DFT results

1. Pm-3m ScPt3(100) on P-4m2 InGaSb2(001) [zincblende (100)]: r²SCAN+rVV10 with HSE06 band edges (remark: this method failed a lab check: a barrier's change between two metals on one substrate) φBn 0.00 eV, φBp 0.12 eV
2. Cu(001) on an YVO₄(100) (zircon type) substrate: r²SCAN+rVV10 with HSE06 band edges φBn 0.336 eV
3. Cmcm ScGe(010) on Pnma GdScO3(001): r²SCAN+rVV10 with HSE06 band edges (remark: this method failed a lab check: a barrier's change between two metals on one substrate; 4f levels left out) φBn 2.61 eV, φBp 3.67 eV
4. tetragonal AgAlSe₂(101) contacted by trigonal Sc₂C(0001): r²SCAN+rVV10 with HSE06 band edges (remark: this method failed a lab check: a barrier's change between two metals on one substrate) φBn 0.447 eV, φBp 1.87 eV
5. TiO₂(110) [P4₂/mnm] contacted by monoclinic Co₂Al₉(001): r²SCAN+rVV10 with HSE06 band edges (remark: this method failed a lab check: a barrier's change between two metals on one substrate) φBn 0.384 eV, φBp 2.99 eV
6. ZrC on AlP(001): r²SCAN with HSE06 band edges (remark: this method failed a lab check: a barrier's change between two contacts on one III–V crystal; this method failed a lab check: a barrier's change between two nitrides or other such compounds on Si or Ge) φBn 0.54 eV, φBp 1.72 eV
7. film of a-Zr₀.₆Al₀.₄O₁.₅₄N₀.₁₇ on GaN: r²SCAN with hybrid band edges (remark: a learned potential made the glass; this method failed a lab check: barrier for electrons) ΔEc (Zr₀.₆Al₀.₄O₁.₅₄N₀.₁₇ relative to GaN) 1.75 eV
8. NiGa/ZnSe(001) stack: r²SCAN with HSE06 band edges (remark: this method failed a lab check: a barrier's change between two contacts on one III–V crystal; this method failed a lab check: a barrier's change between two nitrides or other such compounds on Si or Ge) φBn 0.90 eV, φBp 1.39 eV